First-principles data

With r²SCAN, we obtain for ThB12H12 (space group Cc) a mean Bader charge on thorium atoms of 1.81 e, a mean Bader charge on boron atoms of 0.48 e and a mean Bader charge on hydrogen atoms of -0.63 e.

With HSE06 + SOC, we obtain for p-type conduction in ordered Cd0.8Zn0.2O (space group I4) a maximum S²σ/τ at room temperature of 64 ×10¹⁰ W/(m K² s), a maximum S²σ/τ at 600 K of 120 ×10¹⁰ W/(m K² s) and a maximum S²σ/τ at 900 K of 150 ×10¹⁰ W/(m K² s).

With r2SCAN+rVV10, we obtain for RbY5Se8 (space group C2/m) a mean Bader charge on rubidium atoms of 0.87 e, a mean Bader charge on yttrium atoms of 1.96 e and a mean Bader charge on selenium atoms of -1.33 e.

With r²SCAN, we obtain for Cl at the S position (site 1 of 3) in Ba2TeS4 (space group P21/m) (site fraction 1/16) a unit-cell parameter a of 7.309 Å, a lattice parameter b of 6.687 Å, a c-axis lattice parameter of 8.965 Å, a mean separation between the doped site and its nearest neighbour (NN) of 3.102 Å and a relative variation of the volume per atom of 0.142 %.

Calculations on CaPbTeO6 (space group P312) with r²SCAN yield a mean atomic volume of 14 Å^3/atom.

With HSE06, we obtain for Rb3Pr2YSe6 (space group C2/m) (remark: 4f levels left out) a calculated Eg of 2.7 eV.

Calculations on 193Ir Mössbauer spectroscopy of IrPdIn2 (space group P4/mmm) with r²SCAN yield an Ir IS vs. Ir metal of -1.43 mm/s.

Calculations on ordered GaI0.5Br0.5 (space group C2/m) with PET-MAD-S 1.6+D3(BJ) (machine-learned potential) (remark: without LO-TO splitting) yield a maximum zone-center phonon frequency (no LO-TO splitting) of 342 cm⁻¹.

With HSE06, we obtain for a neutral Na vacancy (4-fold site) in Na2HOBr (space group P21/m) (30-atom cell) (remark: doubtful) a total magnetic moment per cell of 1 μ_B.

Calculations on ScLiSSe (space group R3m) with HSE06 yield a calculated Eg of 2.4 eV.

With r²SCAN, we obtain for ternesite (calcium silicosulfate) a vibrational frequency with the highest IR intensity of 912 cm⁻¹, an intensity of the strongest IR band of 1499 km/mol, an IR intensity summed over all modes of 12289 km/mol and a highest polar LO phonon frequency of 1188 cm⁻¹.

Calculations on the (2-1-12) surface of BiGaTeO6 (space group P312) with GGA-PBEsol yield a specific surface energy of 0.9 J/m².